Computed values

1. Hg·NH3 [Aem2]: r2SCAN+rVV10 unscreened Drude plasma frequency ħω_p 2.26 eV, smallest principal value of unscreened ħω_p 0.13 eV, lowest plasmon frequency 0.92 eV, interband absorption edge 1.88 eV, spectral width of the transmission window above the plasmon 0.96 eV, opaque-surface solar absorptance α_sol 66 %
2. orthorhombic indium niobate [Pnc2]: r²SCAN (remark: signs depend on the cell's orientation) 33 component of the linear electro-optic tensor r 6.59 pm/V, 42 component of the linear electro-optic tensor r 6.22 pm/V, 23 component of the linear electro-optic tensor r 3.05 pm/V, 13 component of the linear electro-optic tensor r 2.79 pm/V, 51 component of the linear electro-optic tensor r 2.20 pm/V